r2SCAN+U run on 15R-barium manganite in R3̄m, no. 166 finished: energy separation to the next valence band of the same spin = 0.00 eV
r2SCAN meta-GGA run on YPd₆Sn in P4/mmm, no. 123 finished: maximum ρλ over the transport axes = 25.2 ×10⁻¹⁶ Ω m²